[HSE06] NaLi2Se2S7 in Imm2 (remark: doubtful: the cell and its end members may not have kept one structure): energy of mixing from NaLi2Se9 and NaLi2S9 in the Imm2 structure = 7.231 meV/atom